[r2SCAN meta-GGA] yavapaiite-type BaMoP2O8: volume of the conventional unit cell = 340.8 Å³, number of formula units Z = 2, volume per atom = 14.20 Å³
[r2SCAN meta-GGA] orthorhombic Ta2BiCsO7 (Pmc2_1, no. 26): volume of the conventional unit cell (Z = 2) = 344.3 Å³
[DFT (PBEsol)] TiPtCu2 (Cmcm): volume of the conventional unit cell = 213.0 Å³, number of formula units Z = 4
[DFT (PBEsol)] RuCoNi2Al4 (Pmmm): volume of the conventional unit cell = 96.12 Å³, number of atoms in the cell = 8, volume per atom = 12.01 Å³